Calculated properties

According to PET-OMat-S (machine-learned potential), Ga6ZnSiN8 (Pm, monoclinic) has a cell volume V of 183.7 Å³ and a number of formula units Z of 1.